r2SCAN, from the Fermi surface predicts that Ba₃PbN (barium lead nitride) (#123) has a mean intraband plasma frequency of 2.73 eV. r2SCAN+rVV10, from the Fermi surface predicts that Th₂LaB₂C₃ (#10) has a mean intraband plasma frequency of 3.05 eV. r2SCAN, from the Fermi surface predicts that Ni₃YKAs₃O (#129) has a mean intraband plasma frequency of 4.31 eV. r2SCAN+rVV10, from the Fermi surface gives HoCuSb2 (P4/nmm) a mean intraband plasma frequency of 5.23 eV. r2SCAN+rVV10, from the Fermi surface predicts that CoNbTe₂ (cobalt niobium telluride) (#64) has a mean intraband plasma frequency of 1.63 eV. r2SCAN+rVV10, from the Fermi surface predicts that Li6Al5H5 (R-3m) has a mean intraband plasma frequency of 4.92 eV. r2SCAN, from the Fermi surface gives B20 AlPt a mean intraband plasma frequency of 2.91 eV. r2SCAN, from the Fermi surface gives intermetallic Y₅Pt₂ (#15) a mean intraband plasma frequency of 1.92 eV. r2SCAN, from the Fermi surface gives SrZnSi (strontium zinc silicide) (#194) a mean intraband plasma frequency of 1.75 eV. r2SCAN, from the Fermi surface gives D019 Fe3Ge (P63/mmc) a mean intraband plasma frequency of 4.84 eV. r2SCAN, from the Fermi surface gives intermetallic YCd₂In (#225) a mean intraband plasma frequency of 3.93 eV. r2SCAN, from the Fermi surface gives Cs2AuCl6 (Cmmm) a mean intraband plasma frequency of 2.09 eV. r2SCAN+rVV10, from the Fermi surface predicts that intermetallic CsIn₃Bi (#129) has a mean intraband plasma frequency of 3.15 eV. r2SCAN, from the Fermi surface predicts that Fe₂PtGe (iron platinum germanide) (#216) has a mean intraband plasma frequency of 5.68 eV. r2SCAN, from the Fermi surface predicts that intermetallic Sc₂RuIn (#123) has a mean intraband plasma frequency of 4.33 eV. r2SCAN, from the Fermi surface gives ScCoC₂ (scandium cobalt carbide) (#129) a mean intraband plasma frequency of 2.81 eV. PBE, from the Fermi surface predicts that Fe₃GaH (iron gallium hydride) (#221) has a mean intraband plasma frequency of 3.52 eV. r2SCAN, from the Fermi surface gives SrHgSi (P63/mmc) a mean intraband plasma frequency of 1.79 eV. r2SCAN, from the Fermi surface predicts that La₃Pd₄Si₄ (lanthanum palladium silicide) (#71) has a mean intraband plasma frequency of 3.41 eV. r2SCAN, from the Fermi surface predicts that intermetallic TiNbMo₂ (#225) has a mean intraband plasma frequency of 7.70 eV. r2SCAN, from the Fermi surface gives intermetallic Hf₂CoGa₈ (#123) a mean intraband plasma frequency of 5.22 eV. r2SCAN, from the Fermi surface predicts that cubic Laves phase Os₂U has a mean intraband plasma frequency of 2.68 eV. r2SCAN, from the Fermi surface predicts that Chevrel-phase Mo₆AgS₈ has a mean intraband plasma frequency of 1.72 eV. r2SCAN, from the Fermi surface predicts that Th2Pd (I4/mcm) has a mean intraband plasma frequency of 3.80 eV.